Formula, Functional, Random-phase approximation (RPA) formation energy E_f normalized per S atom [eV]
chalcopyrite CuGaS2, derived from the RPA on formation and cohesion (on r2SCAN's orbitals), -1.48